Simulation summary

compound & space group & functional & result \\
\hline
C$_2$SiSn & R3m, No. 160 & LAK & cell volume V (hexagonal axes) 161.0 Å³; number of atoms in the cell 12; volume per atom 13.42 Å³ \\
Ni2Cu4Al & R3m & PET-OMat-S (machine-learned potential) & cell volume V (hexagonal axes, Z = 3) 249.4 Å³ \\
CaCo2O3 & Cmmm & MACE-MPA-0 (machine-learned potential) & cell volume V (12 atoms) 151.0 Å³ \\
NaCl-type tin selenide & - & optB88-vdW & cell volume V 228.9 Å³; number of formula units Z 4 \\
InK$_3$S$_8$U$_3$ & R$\bar{3}$m, No. 166 & r²SCAN+rVV10 & cell volume V (hexagonal axes) 1241 Å³; number of formula units Z 3 \\
hcp terbium & - & r²SCAN+rVV10 & cell volume V (2 atoms) 64.52 Å³ \\
CdMg3O4 & P4mm & PBE+D3(BJ) & cell volume V 98.19 Å³; number of formula units Z 1 \\
FSe & P1, No. 1 & r²SCAN+rVV10 & cell volume V 163.5 Å³; number of formula units Z 4 \\
HfTi2Ru6Fe3C3 & C2/m & DFT-PBEsol & cell volume V 360.3 Å³; number of formula units Z 2 \\
ScInAl2N4 & P2/m & DFT (LDA) & cell volume V (8 atoms) 79.26 Å³ \\
CoCr$_8$ & I4/mmm, No. 139 & MACE-MPA-0 (machine-learned potential) & cell volume V (Z = 2) 209.7 Å³ \\
zinc-blende SiSn & - & SCAN0 & cell volume V 212.7 Å³; number of formula units Z 4 \\
Ta3TiC4 & Cmmm & LAK & cell volume V (16 atoms) 177.9 Å³ \\
magnesium selenate & Pnma, No. 62 & DFT (r2SCAN) & cell volume V (24 atoms) 298.3 Å³ \\
lithium perchlorate & Pnma, No. 62 & B3LYP & cell volume V 300.2 Å³; number of formula units Z 4 \\
molybdenum tetraboride & Immm, No. 71 & DFT-PBEsol & cell volume V 83.73 Å³; number of formula units Z 2; volume per atom 8.373 Å³ \\
Mn$_5$O$_{13}$Sr$_5$ & P4/m, No. 83 & r²SCAN+U & cell volume V 283.4 Å³; number of atoms in the cell 23 \\
Ba$_4$HfO$_{12}$Sn$_3$ & R$\bar{3}$m, No. 166 & DFT (r2SCAN) & cell volume V (hexagonal axes) 910.9 Å³; number of formula units Z 3; volume per atom 15.18 Å³ \\
Al$_2$NbNi & I$\bar{4}$m2, No. 119 & DFT (r2SCAN) & cell volume V (Z = 2) 116.5 Å³ \\
FeMnNi$_5$Pd & Amm2, No. 38 & MACE-MPA-0 (machine-learned potential) & cell volume V (16 atoms) 191.4 Å³ \\
Co$_4$NbSi$_4$TaTi$_2$ & Pmm2, No. 25 & DFT-PBEsol & cell volume V 155.4 Å³; number of atoms in the cell 12; volume per atom 12.95 Å³ \\
CGaOSc & R$\bar{3}$m, No. 166 & DFT (LDA) & cell volume V (hexagonal axes) 276.5 Å³; number of atoms in the cell 24 \\
NbSe$_4$Zr & P2/m, No. 10 & vdW-DF3-opt2 & cell volume V (Z = 1) 138.2 Å³ \\
CrSb2 & Fdd2 & PET-OMat-S (machine-learned potential) & cell volume V (Z = 8) 569.5 Å³ \\